spinel Lu2MgSe4 was studied in r2SCAN+rVV10, where its energy above hull equals 0.0 meV/atom, its cohesive energy equals 5.03 eV/atom and its density equals 6.18 g/cm³.